Computed values

At the r²SCAN+rVV10 level, Ba3PrInS6 (R-3c) shows a m* of holes parallel to the (001) plane of 2.0 m_e and a m_h* along c of 3.4 m_e.

At the DFT (r2SCAN) level, LaRhPtGe2 (P4/nmm) shows a nearest-neighbour Rh–Ge distance of 2.50 Å, a nearest-neighbour Pt–Ge distance of 2.53 Å and a nearest-neighbour La–Pt distance of 3.28 Å.

At the r²SCAN+rVV10 level, SnSc2Te4 (R-3m) shows a calculated bandgap of 0.5 eV.

At the DFT (r2SCAN) level, NbMoMn4 (F-43m) shows a perceptual lightness L* of 80, a CIELAB a* of 0.00, a colour coordinate b* of 1 and a colour coordinate C* (CIELAB) of 1.